[r2SCAN] rhombohedral Ir3RhBa2 [R-3m]: cell volume (hexagonal axes) = 365.8 Å³, number of formula units Z = 3